DFT results

Within r²SCAN+U, NaCaMoF6 (P-31c) is found to have a V_zz at the Na nucleus of 0.53 ×10²¹ V/m², a Na-site field-gradient asymmetry parameter of 0.00, an absolute value of eQV_zz/h at the sodium nucleus of 1.34 MHz, a highest NQR transition frequency for Na of 0.668 MHz, a V_zz at the Ca nucleus of 3.27 ×10²¹ V/m² and a Ca-site field-gradient asymmetry parameter of 0.00.
Within r²SCAN+U, Ba7Mn(BO3)6 (R-3) is found to have a V_zz at the Mn nucleus of 1.39 ×10²¹ V/m², a Mn-site field-gradient asymmetry parameter of 0.00, an absolute value of eQV_zz/h at the manganese nucleus of 11.1 MHz, a highest NQR transition frequency for Mn of 3.32 MHz, a V_zz at the B nucleus of 2.54 ×10²¹ V/m² and a B-site field-gradient asymmetry parameter of 0.38.
Sr2Au7Sb (P-4m2) was studied in DFT (r2SCAN), where its V_zz at the Sr nucleus equals 4.27 ×10²¹ V/m², its Sr-site field-gradient asymmetry parameter equals 0.02, its absolute value of eQV_zz/h at the strontium nucleus equals 31.5 MHz, its highest NQR transition frequency for Sr equals 5.25 MHz, its V_zz at the Sb nucleus equals -16.2 ×10²¹ V/m² and its Sb-site field-gradient asymmetry parameter equals 0.00.
Y2Ir4ZnGa3 (P-4m2) was studied in DFT (r2SCAN), where its V_zz at the Y nucleus equals 0.83 ×10²¹ V/m², its Y-site field-gradient asymmetry parameter equals 0.60, its V_zz at the Zn nucleus equals -0.12 ×10²¹ V/m², its Zn-site field-gradient asymmetry parameter equals 0.00, its absolute value of eQV_zz/h at the zinc nucleus equals 0.348 MHz and its highest NQR transition frequency for Zn equals 0.105 MHz.
Within r²SCAN+U, SrLa2Co3O9 (P-1) is found to have a V_zz at the Sr nucleus of 2.68 ×10²¹ V/m², a Sr-site field-gradient asymmetry parameter of 0.10, an absolute value of eQV_zz/h at the strontium nucleus of 19.8 MHz, a highest NQR transition frequency for Sr of 3.29 MHz, a V_zz at the La nucleus of 1.31 ×10²¹ V/m² and a La-site field-gradient asymmetry parameter of 0.33.
Within DFT (r2SCAN), Mg2HfPt9 (P4/mmm) is found to have a V_zz at the Mg nucleus of 0.09 ×10²¹ V/m², a Mg-site field-gradient asymmetry parameter of 0.00, an absolute value of eQV_zz/h at the magnesium nucleus of 0.424 MHz, a highest NQR transition frequency for Mg of 0.127 MHz and a Hf-site field-gradient asymmetry parameter of 0.00.
ordered Ba3AsI0.5Br1.5 (C2/m) was studied in r²SCAN+rVV10, where its V_zz at the As nucleus equals 1.98 ×10²¹ V/m², its As-site field-gradient asymmetry parameter equals 0.88, its absolute value of eQV_zz/h at the arsenic nucleus equals 14.9 MHz, its highest NQR transition frequency for As equals 8.38 MHz, its V_zz at the I nucleus equals 2.73 ×10²¹ V/m² and its I-site field-gradient asymmetry parameter equals 0.54.
C12H16OSi (P2_1) was studied in r²SCAN+rVV10, where its V_zz at the Si nucleus equals 1.82 ×10²¹ V/m², its Si-site field-gradient asymmetry parameter equals 0.53, its V_zz at the O nucleus equals -17.3 ×10²¹ V/m², its O-site field-gradient asymmetry parameter equals 0.33, its absolute value of eQV_zz/h at the oxygen nucleus equals 10.7 MHz and its highest NQR transition frequency for O equals 3.15 MHz.